SrHgSn [P63mc, hexagonal] by r²SCAN => modulus of rigidity 22.9 GPa, elastic modulus 57.0 GPa, Poisson's ratio ν 0.24, density 7.69 g cm⁻³, bulk modulus B 29.4 GPa, universal anisotropy index A^U 2.7
BiScSe3 [P21/m, monoclinic] by r2SCAN+rVV10 => modulus of rigidity 20 GPa, elastic modulus 50 GPa
Nb2Si [P6222, hexagonal] by GGA-PBEsol => modulus of rigidity 118 GPa, elastic modulus 297 GPa
Pd3PtS4 [P42/m, tetragonal] by r²SCAN => modulus of rigidity 40.2 GPa, elastic modulus 110 GPa, Poisson's ratio ν 0.36, density 7.71 g cm⁻³, bulk modulus B 133 GPa, universal anisotropy index A^U 0.49
Co2Ir3 [R-3m, rhombohedral] by r²SCAN => modulus of rigidity 175 GPa, elastic modulus 440 GPa, Poisson's ratio ν 0.25, density 17.6 g cm⁻³, bulk modulus B 299 GPa, universal anisotropy index A^U 0.53
C10H8O3 [P-1] by r2SCAN+rVV10 => modulus of rigidity 5.6 GPa, elastic modulus 14.8 GPa, Poisson's ratio ν 0.33, density 1.56 g cm⁻³, bulk modulus B 13.6 GPa, universal anisotropy index A^U 3.1
Au2HfIn [Fm-3m, cubic] by r²SCAN => modulus of rigidity 26 GPa, elastic modulus 74 GPa
Sr3CaRh [C2/m, monoclinic] by r²SCAN => modulus of rigidity 12.3 GPa, elastic modulus 30.6 GPa, Poisson's ratio ν 0.25, density 3.36 g cm⁻³, bulk modulus B 19.7 GPa, universal anisotropy index A^U 0.18
NaGe2VO6 [C2/c, monoclinic] by r2SCAN+U => modulus of rigidity 53.4 GPa, elastic modulus 136 GPa, Poisson's ratio ν 0.27, density 4.52 g cm⁻³, bulk modulus B 91.0 GPa, universal anisotropy index A^U 1.2
CaB2C6 [Fmm2] by r2SCAN+rVV10 => modulus of rigidity 89 GPa, elastic modulus 221 GPa
Sc3ZrRh [C2/m] by r²SCAN => modulus of rigidity 37.7 GPa, elastic modulus 97.8 GPa, Poisson's ratio ν 0.30, density 5.19 g cm⁻³, bulk modulus B 79.7 GPa, universal anisotropy index A^U 0.27
tetragonal Nb5Ge3 by r²SCAN => modulus of rigidity 103 GPa, elastic modulus 261 GPa, Poisson's ratio ν 0.27, density 8.50 g cm⁻³, bulk modulus B 189 GPa, universal anisotropy index A^U 0.15 [expt.: density 8.55 g/cm³ (W5Si3 type, X-ray density)]
YMg2Pt9 [P4/mmm, tetragonal] by r²SCAN => modulus of rigidity 78.4 GPa, elastic modulus 208 GPa, Poisson's ratio ν 0.32, density 16.5 g cm⁻³, bulk modulus B 197 GPa, universal anisotropy index A^U 0.38
Ni5Be4Si2 [P-3m1, trigonal] by r²SCAN => modulus of rigidity 83 GPa, elastic modulus 218 GPa
Mg2PtTe [R-3m, rhombohedral] by r²SCAN => modulus of rigidity 19 GPa, elastic modulus 53 GPa
SrLa2Ag2Al7 [R-3m, rhombohedral] by r²SCAN => modulus of rigidity 48.4 GPa, elastic modulus 119 GPa, Poisson's ratio ν 0.23, density 4.99 g cm⁻³, bulk modulus B 72.1 GPa, universal anisotropy index A^U 0.08